r²SCAN predicts that La2HfSe5 in Pbam has a magnetic moment of 0.00 Bohr magnetons per atom.

GGA-PBE predicts that HfMo2 in P63/mmc has a calculated density of 11.30 g/cm³, a cohesive energy of the solid of 6.49 eV per atom and a density of states at the Fermi level of 0.58 per eV per atom. Experimentally, HfMo2 (phase not stated) has a density of 11.5 g/cm³ (approximate).

r²SCAN+rVV10 predicts that Cs2CoPdF6 in I4/mmm has a calculated density of 5.84 g/cm³ and a cohesive energy of the solid of 4.02 eV per atom.

r²SCAN predicts that Pb2HgSn2Te5 in P4mm has a theoretical band gap E_g of 0.00 eV.

AM05 gives Na4H3Cl in Pm-3m (remark: doubtful: it includes the strain energy of another functional's geometry) an enthalpy of mixing ΔH_mix from the Fm-3m end members NaCl and NaH of 63.81 meV per atom.

GGA-PBE predicts that β-PdCu (remark: doubtful) has an average DOS within approximately ±0.2 eV of the Fermi level of 0.618 states/eV per atom.

WC gives ZrTiC2 in R-3m an average DOS within approximately ±0.4 eV of the Fermi level of 0.171 states/eV per atom.

r²SCAN gives ScIr3B2 in P6/mmm a shear modulus of 150 GPa and a Young's modulus E of 380 GPa.

r²SCAN+U gives V2O3F in Amm2 a maximum local moment m_max of 1.38 Bohr magnetons, a volume magnetization μ_0M of 0.56 T, an absolute value of the spin polarization at E_F of 100 % and an energy advantage of parallel spin alignment over the best alternative arrangement of 22 meV per magnetic atom.

LDA predicts that BeZnS2 in P-4m2 (-2.4% uniaxial strain along [100]) has a V/N of 15.9 Å3/atom.

r²SCAN gives OsAlGe in P4mm a magnetic moment of 0.00 Bohr magnetons per atom.

r²SCAN+rVV10 predicts that RbBeBr3 in Immm has a calculated density of 3.71 g/cm³, an E_hull (compound itself excluded from the hull) of 6 meV per atom and a cohesive energy of the solid of 3.36 eV per atom.

PET-MAD-S 1.6+D3(BJ) (machine-learned potential) gives a two-dimensional crystal of Ga2TeSe in R3m (2 layers) a cleavage energy E_cl of 0.30 J m-2.

HSE06 gives SrZnGeO4 in I-4 a V/N of 14.6 Å3/atom.

r²SCAN gives antifluorite Mg2Ge a calculated density of 3.12 g/cm³, an E_hull (compound itself excluded from the hull) of -101 meV per atom and a cohesive energy of the solid of 2.79 eV per atom. In the lab, it shows a density of 3.09 g/cm³ (cubic).

HSE06 predicts that LaMnSiN3 in Cm has a maximum local moment m_max of 3.75 Bohr magnetons, a volume magnetization μ_0M of 0.00 T and an energy advantage of parallel spin alignment over the best alternative arrangement of -209 meV per magnetic atom.